| formula | symmetry | theory | result |
|---|---|---|---|
| Al12Pb | I4/mmm | r²SCAN | unit cell volume (Z = 2) 460.7 Å³ |
| ErNaO2 | R-3m, rhombohedral | r²SCAN | volume of the unit cell (hexagonal axes, Z = 3) 160.3 Å³ |